Calculated properties

orthorhombic BaMgPd₂ in Pmmn, no. 59
functional: r2SCAN
principal EFG component Vzz at the Ba site: -9.51 ×10²¹ V/m²
ηQ(Ba): 0.62
unsigned quadrupole coupling constant (QCC) of Ba: 54.3 MHz
highest-frequency Ba NQR line: 28.8 MHz
principal EFG component Vzz at the Mg site: 1.99 ×10²¹ V/m²
ηQ(Mg): 0.21

rhombohedral Sc₂RhAl₃ in R3̄m, no. 166
functional: r2SCAN
principal EFG component Vzz at the Al site: -1.51 ×10²¹ V/m²
ηQ(Al): 0.10
unsigned quadrupole coupling constant (QCC) of Al: 5.34 MHz
highest-frequency Al NQR line: 1.60 MHz

Ti2Ni-type Hf₂Co
functional: r2SCAN
principal EFG component Vzz at the Co site: 6.10 ×10²¹ V/m²
ηQ(Co): 0.00
unsigned quadrupole coupling constant (QCC) of Co: 61.9 MHz
highest-frequency Co NQR line: 13.3 MHz

cubic Cs₂KIrCl₆ in Fm3̄m, no. 225
functional: r²SCAN+rVV10
principal EFG component Vzz at the Cs site: 0.00 ×10²¹ V/m²
principal EFG component Vzz at the K site: 0.00 ×10²¹ V/m²
principal EFG component Vzz at the Ir site: 0.00 ×10²¹ V/m²
principal EFG component Vzz at the Cl site: 18.7 ×10²¹ V/m²
ηQ(Cl): 0.00
unsigned quadrupole coupling constant (QCC) of Cl: 37.0 MHz

Y2AsSe in P4/mmm
functional: r2SCAN
principal EFG component Vzz at the As site: 0.88 ×10²¹ V/m²
ηQ(As): 0.00
unsigned quadrupole coupling constant (QCC) of As: 6.61 MHz
highest-frequency As NQR line: 3.30 MHz
principal EFG component Vzz at the Se site: -1.57 ×10²¹ V/m²
ηQ(Se): 0.00

orthorhombic Nb₄BC₂ in Cmcm, no. 63
functional: r2SCAN
principal EFG component Vzz at the B site: 0.70 ×10²¹ V/m²
ηQ(B): 0.62
unsigned quadrupole coupling constant (QCC) of B: 0.685 MHz
highest-frequency B NQR line: 0.364 MHz
principal EFG component Vzz at the C site: -0.72 ×10²¹ V/m²
ηQ(C): 0.31

orthorhombic Cs₂BeVS₄ in Fddd, no. 70
functional: r²SCAN+rVV10
principal EFG component Vzz at the Cs site: 3.71 ×10²¹ V/m²
ηQ(Cs): 0.49
unsigned quadrupole coupling constant (QCC) of Cs: 0.308 MHz
highest-frequency Cs NQR line: 0.064 MHz
principal EFG component Vzz at the Be site: 0.03 ×10²¹ V/m²
principal EFG component Vzz at the V site: -5.49 ×10²¹ V/m²

monoclinic PbBiO(AsO₄) in C2/m, no. 12
functional: r2SCAN
principal EFG component Vzz at the As site: -3.79 ×10²¹ V/m²
ηQ(As): 0.06
unsigned quadrupole coupling constant (QCC) of As: 28.5 MHz
highest-frequency As NQR line: 14.3 MHz